Computed values

At the r²SCAN level, La2BiO5 (C2) shows a K/G of 2.67, a speed of longitudinal sound waves of 4.49 km/s, a shear wave velocity of 2.24 km/s, a mean acoustic wave velocity of 2.52 km/s, a T_Debye of 292 K and an amorphous limit of the lattice thermal conductivity of 0.76 W/(m·K). At the r²SCAN level, Y5IrIn4 (P4/mmm) shows a density of states at the Fermi level with spin-orbit coupling of 0.46 per eV per atom. At the HSE level, Ni2B (I4/mcm) (at 3 GPa) shows a lowest zone-center optical phonon frequency (negative if imaginary) of 143.5 cm⁻¹. According to HSE, TiTaW2 (F-43m) has a formation enthalpy of 0.01 eV per atom.